Computed values

formula; space group; observed; theory; result
SmPd₂Bi; Fm3̄m; -; r²SCAN; "ρ_calc 11.30 g/cm³; energy above the convex hull of competing phases 110 meV/atom; DOS(EF) 0.30 per eV per atom"
C15 LuFe2; Fd-3m; saturation moment per atom = 0.967 μB; r²SCAN; net magnetization 1.24 Bohr magnetons per atom